First-principles data

compound	space group	functional	result
Rb3Nd2AcS6	C2/m	r²SCAN+rVV10	m_h* (∥ b) 0.97 mₑ; m_h* (∥ a) 0.97 mₑ; m_h* (⊥ ab plane) 4.0 mₑ
K3LuP2	Ibam, orthorhombic	r²SCAN+rVV10	hole effective mass along the c axis 0.54 mₑ; m_h* (∥ a) 2.0 mₑ; m_h* (∥ b) 15 mₑ
Li5AmO5	C2/m, monoclinic	DFT-r2SCAN	effective hole mass along a direction tilted 15° from the normal to the b–c plane 5.3 mₑ; m_h at 15° to [001] 17 mₑ; m_h* (∥ b) 25 mₑ
AgSnVO5	C2/c, monoclinic	DFT-r2SCAN	m_h* (∥ b) 3.9 mₑ; valence-band hole effective mass at an angle of 8° to a 6.4 mₑ; hole effective mass at 8° from the normal to the ab plane 21 mₑ